Calculated properties

| Formula | Symmetry | Functional | net magnetic moment μ [Bohr magnetons per atom] |
|---|---|---|---|
| Zr2TaFe | P4mm, #99 | r2SCAN | 0.3 |
| Ti3Co4 | I4/mmm, #139 | PBEsol | 0.6 |